Calculated properties

trigonal C6 Si5 W1 (P3m1) was studied in HISS, where its bulk modulus equals 251 GPa.